[r²SCAN] Cu0.254Al0.746 in Fm-3m, random substitutional alloy: mixing energy = -48.8 meV/atom, interaction parameter = -0.257 eV per shared site, density = 4.12 g/cm³, volume above Vegard's law = -0.4 %